Calculated properties

r²SCAN+rVV10, an upper bound gives K3CuIn4Se8 [P21] a depth of the polar well of 11.7 meV per atom and a barrier to reversing the polarisation of 11.7 meV per atom.